DFT results

La4AgAl (P4/mmm) by r2SCAN => d(log moment)/d(log volume) 0.95, bulk modulus (K) 35.3 GPa
FePd2Au2 (I4/mmm, no. 139) by r2SCAN => d(log moment)/d(log volume) 0.23, bulk modulus (K) 164 GPa
Ti2FeGa2 (I41/amd) by r2SCAN => d(log moment)/d(log volume) 23.8, bulk modulus (K) 113 GPa
MnFeSn4 (I4/mcm, no. 140) by r2SCAN => d(log moment)/d(log volume) 0.91, bulk modulus (K) 67.7 GPa
Zr4Fe7Si6 (Im-3m, no. 229) by r2SCAN => d(log moment)/d(log volume) 1.84, bulk modulus (K) 140 GPa
Ba2NbO4 (P21/c, no. 14) by r2SCAN => d(log moment)/d(log volume) 0.97, bulk modulus (K) 50.4 GPa
CrMn3As4 (P2/m, no. 10) by r2SCAN => d(log moment)/d(log volume) 0.87, bulk modulus (K) 62.9 GPa
MnNiRuGe (F-43m, no. 216) by r2SCAN => d(log moment)/d(log volume) 0.23, bulk modulus (K) 202 GPa
Ca3Ni2Zn2P4 (P-3m1, no. 164) by r2SCAN => d(log moment)/d(log volume) 0.68, bulk modulus (K) 82.8 GPa
WFe2Zn (Fm-3m, no. 225) by r2SCAN => d(log moment)/d(log volume) 1.45, bulk modulus (K) 180 GPa
Cu2PtF6 (C2/c, no. 15) by r²SCAN+rVV10 => d(log moment)/d(log volume) -0.08, bulk modulus (K) 57.7 GPa
Mn3CAs (Cmcm, no. 63) by r2SCAN => d(log moment)/d(log volume) 1.11, bulk modulus (K) 92.3 GPa
Ag2TaF8 (C2/m, no. 12) by r²SCAN+rVV10 => d(log moment)/d(log volume) 0.15, bulk modulus (K) 41.4 GPa
MnPd2 (Pnma) by r2SCAN => d(log moment)/d(log volume) 0.34, bulk modulus (K) 153 GPa
EuZn13 (Fm-3c, no. 226) by r2SCAN => d(log moment)/d(log volume) 0.01, bulk modulus (K) 87.2 GPa
Pd3Pt2Ag (P4/mmm, no. 123) by r2SCAN => d(log moment)/d(log volume) 3.91, bulk modulus (K) 188 GPa